compound, space group, system, method, result, lab value
ZrPdP, Pnma, -, r2SCAN meta-GGA, density 7.95 g/cm³; energy above competing phases 27 meV/atom; cohesive energy 5.55 eV/atom; states at Fermi level 0.45 per eV per atom, -
orthorhombic WNbB₂, No. 38, -, r2SCAN meta-GGA, density 11.44 g/cm³; energy above competing phases -16 meV/atom; cohesive energy 7.33 eV/atom; states at Fermi level 0.36 per eV per atom, -
orthorhombic AlAgTe₂, No. 26, -, r2SCAN meta-GGA, density 5.27 g/cm³; energy above competing phases 17 meV/atom; cohesive energy 3.17 eV/atom, -
hexagonal Rh₆NaSi₃B, No. 187, -, r2SCAN meta-GGA, density 8.19 g/cm³; cohesive energy 5.47 eV/atom; states at Fermi level 0.44 per eV per atom, -
SrSnN2, I-42d, -, r²SCAN+rVV10, density 5.81 g/cm³; cohesive energy 4.32 eV/atom, -
cubic LuH₂, -, -, DFT (PBEsol), density 9.645 g/cm³; mean distance to the nearest neighbour 2.147 Å; lattice constant a 4.958 Å; mean distance from the Lu site to its 8 nearest neighbours 2.147 Å, "density 9.22 g/cm³ (fluorite), a = 5.033 Å (fluorite type)"
cubic Zn₂PdMg, No. 216, -, r2SCAN meta-GGA, density 7.27 g/cm³; cohesive energy 2.56 eV/atom; states at Fermi level 0.267 per eV per atom, -
monoclinic GaZnSiAs₃, No. 8, -, r²SCAN+rVV10, density 4.95 g/cm³; energy above competing phases 19 meV/atom; cohesive energy 3.43 eV/atom, -
tetragonal GaLiSiTe₄, No. 82, -, r²SCAN+rVV10, density 4.81 g/cm³; energy above competing phases 2 meV/atom; cohesive energy 3.23 eV/atom, -
rhombohedral CeBaO₃, No. 167, no spin, r2SCAN meta-GGA, density 5.82 g/cm³; cohesive energy 6.26 eV/atom, CeBaO3 (tetragonal perovskite): density 6.363 g/cm³ (theoretical density)
CsCuF4, P4/mmm, -, DFT (PBE), density 4.50 g/cm³; energy above competing phases 26 meV/atom; cohesive energy 3.40 eV/atom, -
tetragonal Ba₂OS, No. 129, -, rev-vdW-DF2, density 4.81 g/cm³; energy above competing phases 103 meV/atom, -
KTlZr2Te4, R-3m, -, r2SCAN meta-GGA, density 6.16 g/cm³; cohesive energy 3.89 eV/atom; states at Fermi level 0.436 per eV per atom, -
orthorhombic PtBa₂S₃, No. 71, -, r²SCAN+rVV10, density 5.88 g/cm³; energy above competing phases 90 meV/atom; cohesive energy 5.02 eV/atom, -
tetragonal W₄PrC₄, No. 87, -, r2SCAN meta-GGA, density 13.11 g/cm³; states at Fermi level 0.472 per eV per atom, -
cubic BeCd₃Te₄, No. 215, -, r2SCAN meta-GGA, density 5.61 g/cm³; energy above competing phases 32 meV/atom; cohesive energy 2.52 eV/atom, -
CaY2Te2Br4, C2/m, -, r2SCAN meta-GGA, density 4.05 g/cm³; energy above competing phases 22 meV/atom; cohesive energy 4.26 eV/atom, -
tetragonal Sn₂Au₄Rb, No. 97, -, r2SCAN meta-GGA, density 9.27 g/cm³; energy above competing phases 103 meV/atom; cohesive energy 3.13 eV/atom; states at Fermi level 0.42 per eV per atom, -
orthorhombic IrVGe, No. 62, -, r2SCAN meta-GGA, density 11.72 g/cm³; cohesive energy 5.70 eV/atom; states at Fermi level 0.09 per eV per atom, -
cubic AgTe₃, No. 229, -, r2SCAN meta-GGA, density 7.13 g/cm³; energy above competing phases 24 meV/atom; cohesive energy 2.43 eV/atom; states at Fermi level 0.63 per eV per atom, -
cubic SnRuScLi, No. 216, -, DFT (PBE), density 6.63 g/cm³; energy above competing phases 35 meV/atom; cohesive energy 4.37 eV/atom; states at Fermi level 0.83 per eV per atom, -
tetragonal CuB₅Se₄, No. 82, -, r2SCAN meta-GGA, density 5.22 g/cm³; cohesive energy 4.41 eV/atom, -
Hg3Zn4, R-3m, -, r2SCAN meta-GGA, density 10.16 g/cm³; cohesive energy 0.97 eV/atom; states at Fermi level 0.278 per eV per atom, -
hexagonal AlCuTi, No. 194, -, r2SCAN meta-GGA, density 5.25 g/cm³; cohesive energy 4.39 eV/atom; states at Fermi level 0.63 per eV per atom, -
tetragonal CrRb₂Cl₅, No. 107, -, r²SCAN+rVV10, density 2.82 g/cm³; energy above competing phases 74 meV/atom; cohesive energy 3.43 eV/atom, -
triclinic CrBa₂N₃, No. 2, -, r²SCAN+rVV10, density 5.77 g/cm³; cohesive energy 4.88 eV/atom, -
tetragonal HfLa₂N₃Cl, No. 129, -, DFT (PBE), density 7.08 g/cm³; energy above competing phases -101 meV/atom; cohesive energy 6.35 eV/atom, -
zinc-blende AlP, F-43m, -1.5% biaxial strain in the (001) plane, DFT (PBEsol), density 2.391 g/cm³; mean distance to the nearest neighbour 2.356 Å; shortest distance from Al to its first shell of neighbours 2.356 Å; longest distance from Al to its first shell of neighbours 2.356 Å; strain normal to the (001) plane 1.517 %, "unstrained AlP (cubic, F-43m): density 2.4 g/cm³ (300 K)"
PdCl3, C2/c, -, r²SCAN+rVV10, density 4.01 g/cm³; energy above competing phases -39 meV/atom; cohesive energy 2.76 eV/atom, -
NaMnP, P4/nmm, -, r2SCAN meta-GGA, density 3.09 g/cm³; cohesive energy 3.19 eV/atom, "density 3.13 g/cm³ (Cu2Sb type, measured density)"
TlBa2SbO6, C2/m, -, r2SCAN meta-GGA, density 7.74 g/cm³; energy above competing phases -61 meV/atom; cohesive energy 4.69 eV/atom, -
rhombohedral Ti₃Ac₂La₂O₁₂, No. 148, -, r2SCAN meta-GGA, density 7.38 g/cm³; energy above competing phases 15 meV/atom; cohesive energy 6.96 eV/atom, -